compound; space group; theory; remark; result
Mg2Er; I4/mmm; PBE; -; unit cell volume (Z = 2) 153.3 Å³
Ti2WC3; Amm2; r2SCAN; -; unit cell volume (Z = 2) 127.8 Å³
Nb2I7; C2; r2SCAN+rVV10; -; "cell volume 1306 Å³; number of formula units Z 4"
bixbyite Gd2O3; -; HSEsol; -; unit cell volume (Z = 16) 1230 Å³
SrLa2TiO6; C2/m; r2SCAN; -; unit-cell volume (Z = 2) 290.5 Å³
CdS; P3_121; PET-MAD-S 1.6 (machine-learned potential); -; "unit cell volume 132.9 Å³; number of atoms in the cell 6"
L12 Pt3Sc; Pm-3m; r2SCAN; -; "cell volume 63.14 Å³; number of formula units Z 1"
Mo3U2Ge4; P2_1/c; r2SCAN; -; "unit-cell volume 323.8 Å³; number of formula units Z 2; volume per atom 17.99 Å³"
Au2Si; Fm-3m; HSE06; -; unit-cell volume (12 atoms) 215.3 Å³
Cd2MgTe3; Cmc2_1; PBEsol; -; "unit cell volume (Z = 4) 813.8 Å³; volume per atom 33.91 Å³"
cuprostibite (Cu2Sb); -; PBE; -; "cell volume V 99.90 Å³; number of formula units Z 2"
In5AgTe8; P-42m; r2SCAN+rVV10; -; "cell volume V 488.9 Å³; number of atoms in the cell 14; volume per atom 34.92 Å³"
Mo2Ta; Fmmm; MACE-MPA-0 (machine-learned potential); -; cell volume (Z = 4) 197.9 Å³
SnSSe; Cm; r2SCAN+D3(BJ); -; volume of the conventional unit cell (Z = 6) 445.3 Å³
ZrTe2; R-3m; rVV10; -; unit cell volume (hexagonal axes, Z = 3) 291.5 Å³
BiSbSe3; R3m; vdW-DF-cx; -; volume of the conventional unit cell (hexagonal axes, Z = 3) 400.2 Å³
Ni7Mn; R-3m; r2SCAN; doubtful; "volume of the unit cell (hexagonal axes) 260.9 Å³; number of formula units Z 3; volume per atom 10.87 Å³"
ZrAlB4; Pmmm; PET-MAD-S 1.6 (machine-learned potential); -; "volume of the unit cell 57.91 Å³; number of formula units Z 1; volume per atom 9.652 Å³"
Au2ReTi3; P4/mmm; r2SCAN+rVV10; -; "volume of the unit cell 97.39 Å³; number of formula units Z 1; volume per atom 16.23 Å³"
SnNi6TeSe; I4mm; MACE-MPA-0 (machine-learned potential); -; "unit cell volume 264.4 Å³; number of formula units Z 2; volume per atom 14.69 Å³"
ZrCuS2; P3m1; r2SCAN; -; cell volume (Z = 1) 72.44 Å³
Ta2AgSb3; P-4m2; PBE; -; cell volume (Z = 1) 127.1 Å³
CdMoTa2; Fm-3m; r2SCAN+SOC; -; "volume of the unit cell 282.8 Å³; number of atoms in the cell 16"
ramsdellite TiO2; -; r2SCAN+rVV10; -; "cell volume 133.3 Å³; number of formula units Z 4"